First-principles data

At the r2SCAN meta-GGA level, BaZn2F6 [C2/m] shows a bulk over shear modulus of 2.76, a longitudinal sound speed of 4.31 km/s, a transverse sound speed of 2.13 km/s, a mean sound speed of 2.39 km/s, a Debye temperature of 283 K and a minimum lattice thermal conductivity of 0.75 W/(m K).

According to r2SCAN meta-GGA, Al8Mn4Y [I4/mmm, #139] (remark: metallic, and in good metals electrons carry most of the heat) has a bulk over shear modulus of 1.16, a longitudinal sound speed of 6.91 km/s, a transverse sound speed of 4.38 km/s, a mean sound speed of 4.82 km/s, a Debye temperature of 575 K and a minimum lattice thermal conductivity of 1.4 W/(m K).